Calculated properties

[PBEsol] TaZr2C2Si (P3m1): unit cell volume = 168.1 Å³, number of formula units Z = 2, volume per atom = 14.01 Å³
[rigid-ion Morse (force field)] MgZnTi2O6 (R3): unit cell volume (hexagonal axes, 30 atoms) = 313.9 Å³, volume per atom = 10.46 Å³
[MS-PBEl] PtRh (Pm-3m, #221): unit-cell volume = 29.20 Å³, number of formula units Z = 1
[r2SCAN] GeSi5 (P3m1, #156): volume of the conventional unit cell (6 atoms) = 123.0 Å³, volume per atom = 20.50 Å³
[r2SCAN] ZnNiMg2Ba (P4/mmm, #123): volume of the conventional unit cell (5 atoms) = 119.5 Å³, volume per atom = 23.91 Å³
[r2SCAN] NbZrYO6 (P2/c, #13): unit cell volume (Z = 4) = 429.8 Å³
[LDA] CdNiBa2 (R3m, #160): volume of the conventional unit cell (hexagonal axes, Z = 3) = 419.2 Å³
[PBEsol] NbHfSr2O6 (P4/mmm, #123): conventional cell volume = 133.8 Å³, number of formula units Z = 1, volume per atom = 13.38 Å³
[HSE06] Sn6SSeTe4 (Cm): volume of the conventional unit cell = 739.4 Å³, number of atoms in the cell = 24, volume per atom = 30.81 Å³
[EAM (force field)] L12 PtNi3 (Pm-3m, #221): volume of the unit cell = 45.80 Å³, number of formula units Z = 1
[rev-vdW-DF2] Ga2SbF (P-6m2, #187): conventional cell volume (8 atoms) = 199.6 Å³
[AM05] In2La2BaSe7 (Pbam, #55): unit-cell volume = 650.2 Å³, number of atoms in the cell = 24
[r2SCAN] In2YLa6 (C2/m, #12): volume of the conventional unit cell (Z = 2) = 595.1 Å³
[HSE12s] La2InGa3Al4 (Amm2): conventional cell volume = 428.9 Å³, number of formula units Z = 2
[HSE06] Sn3Th10O26 (P2/c, #13): unit-cell volume = 1087 Å³, number of atoms in the cell = 78
[LAK] hexagonal tungsten carbide (P-6m2, #187): volume of the unit cell = 21.05 Å³, number of formula units Z = 1, volume per atom = 10.52 Å³